Calculated properties

Q: What does r2SCAN meta-GGA give for Pt4Zn3In [I4/mmm]?
A: The bulk modulus is 190 GPa.

Task: estimate the r2SCAN meta-GGA result for monoclinic Rb2SrP2O6 [C2/m] (at 300 K).
Answer: frequency below which heat is carried in 100 nm grains (50%) 77 cm-1 and frequency below which heat is carried in 100 nm grains (90%) 517 cm-1

Task: estimate the r2SCAN meta-GGA result for Al2SnO4 [Ama2].
Answer: shear modulus 35.4 GPa, Young's modulus 90.0 GPa, Poisson ratio 0.27, density 3.99 g/cm³, hydrostatic bulk modulus 64.5 GPa and universal anisotropy index 1.4

Q: What does r2SCAN+rVV10 give for HgGa4Sb4Te [Cm] (temperature: 300)?
A: The lattice thermal conductivity along c at 300 K by the Boltzmann equation in r2SCAN is 2.22 W/(m K).

Q: What does r2SCAN, of the electrons alone, at long wavelengths give for Pr3HfAs2F7 [R3m]?
A: The birefringence is 1.096 and the refractive index is 2.850.

Task: estimate the r2SCAN meta-GGA result for tetragonal HfZr2Si2 [P4/mbm].
Answer: mean energy of a set of vacancies 2.92 eV

Experimentally, NiAl3 (Pnma) has a band gap of 0 eV (metallic, no gap).
Task: estimate the DFT-LDA result for orthorhombic NiAl3 (nickel trialuminide) [Pmmm].
Answer: calculated band gap 0.0 eV

Q: What does r2SCAN meta-GGA give for trigonal LaScNi2Sn2 [P-3m1] (+1.5% shear strain between [11-20] and [0001])?
A: The lowest optical phonon at the zone centre (negative if imaginary) is 89.14 cm⁻¹.